compound	symmetry	theory	result
MgTe	P63/mmc	r²SCAN+rVV10	unit-cell volume 125.7 Å³; number of atoms in the cell 4; volume per atom 31.43 Å³
AgHg2AlSe2S2	Cm	r²SCAN+SOC	unit-cell volume (Z = 2) 403.3 Å³
CuRuF7	Imma, No. 74	r²SCAN+U	unit-cell volume 535.0 Å³; number of atoms in the cell 36
A15 Nb3Ga	Pm-3n, No. 223	PET-OMat-S (machine-learned potential)	unit-cell volume (8 atoms) 140.0 Å³
Mg4ZrZn5	P4/mmm, No. 123	PET-OMat-S (machine-learned potential)	unit-cell volume 180.1 Å³; number of atoms in the cell 10
Tb3O4F	C2/m, No. 12	r²SCAN	unit-cell volume 1312 Å³; number of atoms in the cell 96; volume per atom 13.67 Å³
rock-salt CdTe	-	r²SCAN	unit-cell volume (Z = 4) 225.8 Å³; volume per atom 28.22 Å³
Au2InZn3	P-4m2, No. 115	MS2	unit-cell volume 114.5 Å³; number of atoms in the cell 6